DFT results

- TiCoGe (space group P-62m): PBEsol volume of the unit cell (9 atoms) 119.4 Å³
- C₃HfNb₂ (space group Immm, No. 71): r2SCAN unit cell volume (Z = 2) 139.4 Å³, volume per atom 11.62 Å³
- CuKO₄P (space group Cmce, No. 64): r2SCAN+U unit cell volume 816.5 Å³, number of formula units Z 8
- NiRu (space group P4/mmm, No. 123): r2SCAN volume of the conventional unit cell (2 atoms) 24.16 Å³, volume per atom 12.08 Å³
- NaI (space group P63/mmc): r2SCAN unit cell volume 164.3 Å³, number of formula units Z 2
- wurtzite AlSb (space group P63mc): PBEsol unit cell volume (4 atoms) 116.6 Å³
- AgCd₃Nb₃Ta₃ (space group Amm2, No. 38): PBEsol unit cell volume (Z = 2) 365.3 Å³
- Si₈Ta₃W (space group Immm, No. 71): MACE-MPA-0 (machine-learned potential) unit cell volume 341.0 Å³, number of atoms in the cell 24
- GaRh₃Zn₂ (space group Cmmm, No. 65): r2SCAN volume of the unit cell (24 atoms) 319.9 Å³
- HfIr₆Mo (space group Fm-3m, No. 225): r2SCAN unit cell volume (32 atoms) 474.6 Å³
- Bi₄Na₉Tl₃ (space group Pm-3m, No. 221): r2SCAN+rVV10 unit cell volume 436.5 Å³, number of atoms in the cell 16
- C₃Ta₂V (space group Immm, No. 71): PET-MAD-S 1.6 (machine-learned potential) unit cell volume 125.1 Å³, number of atoms in the cell 12
- InNaO₂ (space group R-3m, No. 166): PBE+D3(BJ) unit-cell volume (hexagonal axes, 12 atoms) 188.9 Å³, volume per atom 15.74 Å³
- MnNi₂Si (space group Fm-3m, No. 225): SevenNet-l3i5 (machine-learned potential) cell volume V 183.6 Å³, number of atoms in the cell 16
- As₂Pd₁₅ (space group R-3, No. 148): r2SCAN unit cell volume (hexagonal axes, Z = 3) 781.8 Å³
- Rb2K2CdSb2 (space group R-3m): r2SCAN cell volume (hexagonal axes, Z = 3) 994.0 Å³
- Cd₂Sb₂Sr (space group P-3m1, No. 164): r2SCAN unit cell volume 154.2 Å³, number of formula units Z 1
- AlAsInP (space group Cc, No. 9): PET-OMat-S (machine-learned potential) unit cell volume (16 atoms) 396.2 Å³
- BCo₃Fe (space group Cmcm, No. 63): PBE cell volume V 197.6 Å³, number of atoms in the cell 20
- Mg₂SeTe (space group P3m1, No. 156): HSE06 unit cell volume 119.6 Å³, number of formula units Z 1
- BN₃Ti₄ (space group Pm-3m, No. 221): HSE06 volume of the conventional unit cell (8 atoms) 77.61 Å³, volume per atom 9.701 Å³
- CuPt-ordered AsGa₂P (space group R3m, No. 160): PBE+D3(BJ) unit-cell volume (hexagonal axes) 262.5 Å³, number of formula units Z 3
- InMnPt₆ (space group P4/mmm, No. 123): SCAN cell volume V (8 atoms) 120.5 Å³
- CaGe (space group Cmcm, No. 63): optB88-vdW cell volume 202.8 Å³, number of formula units Z 4
- Au₇Pb (space group Fm-3m, No. 225): EAM (force field) cell volume (32 atoms) 590.5 Å³
- Sn6SSeTe4 (space group P-3m1): MACE-MPA-0 (machine-learned potential) volume of the conventional unit cell (Z = 1) 365.5 Å³
- BaH₇K₅ (space group Cmcm, No. 63): r2SCAN unit cell volume (52 atoms) 1155 Å³
- AgGaMg₆ (space group Fmmm, No. 69): PBEsol cell volume V (32 atoms) 651.4 Å³, volume per atom 20.36 Å³
- LaP₁₂Ru₄ (space group Im-3, No. 204): revPBE+D3 volume of the unit cell (Z = 2) 506.6 Å³
- cubic BaO₃V: r2SCAN+U unit cell volume (Z = 1) 61.10 Å³, volume per atom 12.22 Å³
- BCuPt₃ (space group P3m1, No. 156): r2SCAN cell volume V 65.65 Å³, number of atoms in the cell 5, volume per atom 13.13 Å³
- In₃₆RuSe₁₇Te₁₈ (space group P3m1, No. 156): r2SCAN+rVV10 volume of the unit cell (72 atoms) 2269 Å³, volume per atom 31.52 Å³